Calculated properties

CsPbIBr₂ [P4/mmm] by r2SCAN meta-GGA -> cell volume 224.2 Å³, number of atoms in the cell 5, volume per atom 44.84 Å³
FeCu₂Al₄ [Fmmm] by PET-OMat-S (machine-learned potential) -> cell volume 395.1 Å³, number of formula units Z 4, volume per atom 14.11 Å³